Computed values

Task: estimate the HSE06 result for NaGe2VO6 (space group C2/c).
Answer: largest sphere-integrated V moment magnitude 1.52 μ_B